Calculated properties

| Compound | Symmetry | System | Method | Remark | Result |
|---|---|---|---|---|---|
| rhombohedral LaRa2SbO6 | R-3, #148 | - | SOGGA | - | average volume per atom 16.3 Å³/atom |
| I | Immm | - | r²SCAN+rVV10 | - | intraband plasma frequency 6.64 eV; root-mean-square Fermi velocity 12.1 ×10⁵ m/s; resistivity–mean free path product (ρλ) 15.4 ×10⁻¹⁶ Ω m²; smallest intraband plasma frequency 0.52 eV; ωp,max 10.59 eV; ρ × λ (best axis) 7.21 ×10⁻¹⁶ Ω m² |
| trigonal Cd2Ru(CN)6 (cadmium hexacyanoruthenate(II)) | P-31m, #162 | holes | HSE06+SOC | - | Seebeck coefficient at 900 K and a carrier concentration of 1e+18 cm⁻³ 788 μV/K; Seebeck coefficient at 900 K and a carrier concentration of 1e+19 cm⁻³ 590 μV/K; Seebeck coefficient at 900 K and a carrier concentration of 1e+20 cm⁻³ 392 μV/K; Seebeck coefficient at 900 K and a carrier concentration of 1e+21 cm⁻³ 204 μV/K |
| TaB on a GaN (000-1) substrate | - | - | r2SCAN | - | interface energy E_int 1.67 J m-2 |
| monoclinic Sn2Cd2SbP3 | C2, #5 | holes | HSE06+SOC | - | peak thermoelectric power factor per relaxation time at 300 K for a thermopower magnitude of 100 μV/K or more 6.8 ×10¹⁰ W/(m K² s); peak thermoelectric power factor per relaxation time at 600 K for a thermopower magnitude of 100 μV/K or more 29 ×10¹⁰ W/(m K² s) |
| Sb2XeF14 | P-1 | - | r²SCAN+rVV10 shifted to the HSE06 gap | - | real part of the refractive index at 589 nm with the electric field 31° off the b axis 1.46; n (λ = 589 nm, E at 53° to a) 1.59; n(589 nm) at 25° from c 1.64 |
| Au (111)/Sr-terminated SrSnO3 (010) (orthorhombic perovskite type) interface | - | - | r²SCAN+rVV10 | this method failed a lab check: a work of adhesion's change between two substrates | ideal work of separation 0.770 J m-2; adhesion work (no more than twice the surface energy of the metal) 0.771 J m-2; contact angle θ 112 deg |
| TlCuZrS3 | Cmcm | - | r2SCAN | - | G 26.9 GPa; Young's modulus 67.7 GPa; transverse contraction ratio 0.26; D_calc 5.81 g/cm^3; modulus of hydrostatic compression 43.2 GPa; universal elastic anisotropy (AU) 1.9 |
| triclinic C46H26Cl6 | P-1, #2 | - | r²SCAN+rVV10 | - | E_above_hull 183 meV atom⁻¹; cohesive energy 5.42 eV per atom; D_calc 1.52 g/cm^3 |
| monoclinic Y4SiAs2S | P2/m, #10 | - | HSE06 | - | computed bandgap 0.00 eV |
| TaSi2 | I4/mmm | - | r2SCAN | - | single-crystal elastic constant C11 289 GPa; single-crystal elastic constant C12 148 GPa; single-crystal elastic constant C13 106 GPa; single-crystal elastic constant C33 449 GPa; single-crystal elastic constant C44 204 GPa; single-crystal elastic constant C66 206 GPa |
| cubic SiC3 | F-43m, #216 | - | G0W0 from r²SCAN | - | smallest direct quasiparticle gap from G0W0 on top of r2SCAN 2.44 eV; lowest direct bandgap relative to the fundamental bandgap (one-shot GW from r2SCAN) 0.30 eV |
| rhombohedral MnZrB2O6 | R-3, #148 | - | r²SCAN+U and HSE06 | - | frequency of the strongest IR mode 1211 cm-1; highest infrared intensity among the vibrational modes 6255 km/mol; IR intensity summed over all modes 10782 km/mol; highest polar longitudinal optical phonon frequency 1392 cm-1 |
| AlSbSe4 | C2/m | at 600 K | r²SCAN+rVV10 | metallic, and in good metals electrons carry most of the heat; the lattice part leaves out scattering by electrons, so may be too high | κph 3.1 W m-1 K-1; lattice thermal conductivity κl in the absence of isotopic disorder 3.1 W m-1 K-1; κph with boundary scattering for 100 nm grains 2.3 W m-1 K-1; lattice thermal diffusivity 1.9 mm²/s; constant-volume volumetric heat capacity ρc_v 1.67 MJ/(m³ K); anharmonic linewidth/frequency (heat-capacity-weighted, %) 4.8 |
| La2ZrS5 | Pnma | - | HSE06+SOC | - | undoped Seebeck coefficient at 900 K -77 μV/K |
| tetragonal B2AsBi | P-4m2, #115 | - | HSE06 | - | computed minimum direct band gap 1.327 eV |